| crystal | symmetry | system | functional | remark | result |
|---|---|---|---|---|---|
| Y₃BiO₇ | P1̄ | N at the O position, site 2i at 0.3 0.07 0.51 | HSE | further charges may be stable | (0/-) charge transition level above the VBM 2.16 eV; (0/-) charge transition level below the CBM 0.89 eV |
| Pd₃AuAl₂ | P2₁/m | - | r²SCAN | - | CIE 1976 lightness 80; colour parameter a* 2; CIELAB b* 8; colour coordinate C* (CIELAB) 9 |
| Ca2Ni7AlP3 | I-4m2 | - | r²SCAN | - | second-order elastic constant C11 242 GPa; second-order elastic constant C12 57.0 GPa; second-order elastic constant C13 116 GPa; second-order elastic constant C33 216 GPa; second-order elastic constant C44 78.9 GPa; second-order elastic constant C66 35.5 GPa |
| Sc₃AuGa₂ | P4/mmm | - | r²SCAN | - | volume-normalised absorption cross-section of a small spherical particle in water over 400–700 nm 17 μm²/μm³; volume-normalised absorption cross-section of a small spherical particle in water over 700–1350 nm 4.8 μm²/μm³ |
| NiAuSn₂ | Pmmn | - | r²SCAN | - | volume-normalised absorption cross-section of a small spherical particle in water over 400–700 nm 16 μm²/μm³; volume-normalised absorption cross-section of a small spherical particle in water over 700–1350 nm 3.5 μm²/μm³ |
| TaNbAl₆ | Amm2 | - | PET-OMAD-S (machine-learned potential) | - | transverse sound velocity vt of the polycrystalline aggregate 3.857 km s⁻¹; elastic Debye temperature θD 507.9 K |
| V₃B₂ in contact with Si(100) | - | - | r²SCAN with HSE06 band edges | this method failed its lab check | φBn 0.51 eV; φBp 0.61 eV |
| Pd₇InSb₂As₂ | I4/mmm | - | r²SCAN | - | CIE 1976 lightness 85; colour parameter a* -1; CIELAB b* 3; colour coordinate C* (CIELAB) 4 |
| Bi2Cu2Al2S3Cl8 | P63/m | - | r²SCAN+rVV10 | - | conduction-band effective mass 0.59 mₑ |
| Mo₂GeC | P6₃/mmc | - | r²SCAN | - | interband contribution to ε2 at 0.5 eV 100; interband contribution to ε2 at 0.75 eV 38; interband contribution to ε2 at 1 eV 28; interband contribution to ε2 at 1.25 eV 30; interband contribution to ε2 at 1.5 eV 28; interband contribution to ε2 at 2 eV 22 |
| BaAgSn₂ | Cmcm | - | r²SCAN | - | ε′(633 nm) 2.9; imaginary dielectric function ε2(633 nm) 14 |
| LaAgO₃ | Ama2 | - | r²SCAN | doubtful | conduction-band effective mass 2.45 mₑ |